| Formula | Symmetry | Theory | Largest principal value of the plasma frequency tensor [eV] | ħω_p,max − ħω_p,min [eV] |
|---|---|---|---|---|
| BaAu2 | P6/mmm, No. 191 | r2SCAN+rVV10 | 4.61 | 1.40 |
| BaIr | P63/mmc | r2SCAN+rVV10 | 8.26 | 6.41 |
| La2Au2Cd | P4/mbm, No. 127 | r2SCAN+rVV10 | 4.06 | 0.27 |
| Pd4Zn3I | I4/mmm, No. 139 | r2SCAN+rVV10 | 3.93 | 2.36 |
| YIrC | P4/mmm | r2SCAN+rVV10 | 9.80 | 5.91 |
| BaHf2S4 | P2/m | r2SCAN+rVV10 | 4.54 | 3.07 |
| YB2C2 | P4/mbm, No. 127 | r2SCAN+rVV10 | 5.26 | 0.02 |
| BaRhH2 | Cmcm, No. 63 | r2SCAN+rVV10 | 4.86 | 3.22 |
| TiPtGa | P63/mmc, No. 194 | r2SCAN+rVV10 | 3.60 | 0.16 |
| Th2Pd2S | I4/mmm, No. 139 | r2SCAN+rVV10 | 4.28 | 3.38 |
| K3Au4Zn5 | R3m, No. 160 | r2SCAN+rVV10 | 4.21 | 0.68 |
| Ho2Sb5 | P21/m, No. 11 | r2SCAN+rVV10 | 2.27 | 1.36 |
| Y8Ru4N3 | P4mm, No. 99 | r2SCAN+rVV10 | 3.15 | 2.47 |
| Y3Zn11 | Immm, No. 71 | r2SCAN+rVV10 | 5.14 | 1.65 |
| Ti5C3O2 | R-3m, No. 166 | r2SCAN+rVV10 | 5.46 | 3.20 |
| Pd3Zn4 | Immm, No. 71 | r2SCAN+rVV10 | 7.92 | 2.24 |
| Ca4Pd3H9 | Immm, No. 71 | r2SCAN+rVV10 | 4.80 | 2.02 |